Computed values

1. erbium monosilicide on a silicon(100) substrate, with interfacial Be: r²SCAN interface energy per unit area 1.12 J m-2
2. MoNi4 on β-Ga2O3(100): r²SCAN interface energy per unit area 2.39 J m-2
3. NbPd3 on a silicon(111) substrate: r²SCAN interface energy per unit area -0.27 J m-2
4. Re on InAlAs2(001): r²SCAN interface energy per unit area 1.48 J m-2
5. PdGa on ZnO(10-10): r²SCAN interface energy per unit area 1.10 J m-2
6. scandium dodecaboride on a silicon(111) substrate: r²SCAN interface energy per unit area 1.36 J m-2
7. Ti2Ga3 on a Ga2AsSb(110) substrate: r²SCAN interface energy per unit area 0.84 J m-2
8. iridium monosilicide on an aluminum arsenide (001) substrate: r²SCAN interface energy per unit area 1.37 J m-2
9. tantalum disilicide on a silicon(100) substrate, with interfacial As: r²SCAN interface energy per unit area 1.52 J m-2
10. Ti2Ga on Si(111): r²SCAN interface energy per unit area 0.15 J m-2
11. α-FeSi2 on a silicon(111) substrate, with interfacial Ba: r²SCAN interface energy per unit area 1.23 J m-2
12. trichromium silicide on an indium arsenide (100) substrate: r²SCAN interface energy per unit area 1.96 J m-2
13. cobalt aluminide on a germanium(100) substrate: r²SCAN interface energy per unit area 1.20 J m-2
14. diplatinum silicide on a gallium nitride (000-1) substrate: r²SCAN interface energy per unit area 1.43 J m-2
15. ScZn on a gallium phosphide (100) substrate: r²SCAN interface energy per unit area -1.19 J m-2
16. Y2In on Ge(001): r²SCAN interface energy per unit area -1.23 J m-2
17. rhodium silicide on a cadmium sulfide (10-10) substrate: r²SCAN interface energy per unit area 1.26 J m-2
18. bismuth on a zinc selenide (110) substrate: r²SCAN interface energy per unit area 0.57 J m-2
19. Hf3Si2 on a gallium arsenide (110) substrate: r²SCAN interface energy per unit area 0.875 J m-2
20. ZrRu on a silicon(111) substrate: r²SCAN interface energy per unit area 0.41 J m-2
21. V3Ir on an indium arsenide (110) substrate: r²SCAN interface energy per unit area 1.18 J m-2
22. Sm on β-Ga2O3(001): r²SCAN interface energy per unit area -7.13 J m-2
23. bismuth on an aluminum phosphide (001) substrate: r²SCAN interface energy per unit area 0.991 J m-2
24. Y5Si3 on a silicon(100) substrate, with interfacial Te: r²SCAN interface energy per unit area -0.03 J m-2
25. titanium digermanide on an InGaAs2(110) substrate: r²SCAN interface energy per unit area 0.838 J m-2
26. MgCu2 on a 3C-SiC(100) substrate: r²SCAN interface energy per unit area 1.92 J m-2
27. WSi2 on Si(110), with segregated O: r²SCAN interface energy per unit area 0.34 J m-2
28. Zr5Si3 on a silicon(111) substrate, with interfacial Au: r²SCAN interface energy per unit area 0.79 J m-2
29. trichromium silicide on a cadmium selenide (000-1) substrate: r²SCAN interface energy per unit area 1.67 J m-2
30. cobalt aluminide on an InAlP2(001) substrate: r²SCAN interface energy per unit area 1.11 J m-2
31. aluminum on a 6H-SiC(0001) substrate: r²SCAN interface energy per unit area 1.51 J m-2
32. Sc3In on an O-terminated diamond(110) substrate: r²SCAN interface energy per unit area -5.63 J m-2